Calculated properties

Task: estimate the DFT-r2SCAN result for MoPbCaSrO₆ [Pc].
Answer: net moment per formula unit 0.00 μB

Q: What does DFT-r2SCAN give for CrCdKO₃ [P3m1] (remark: the magnetic order is undecided)?
A: The net magnetic moment is 3.0 μB per formula unit.

Task: estimate the DFT-PBEsol result for Sn₂Mn₂Ca [I4/mmm].
Answer: magnetic moment 0.00 μB/formula unit

Q: What does DFT-r2SCAN give for Ra₂TlSbO₆ [Fm3̄m]?
A: The total magnetic moment per formula unit is 0.00 μB.